First-principles data

BaSrCuGeSi₂ [Fmmm] by r²SCAN -> maximum phonon energy 48 meV
HfSiO4 [I41/amd], electrons by PBEsol on HSE06 bands -> maximum phonon energy 138 meV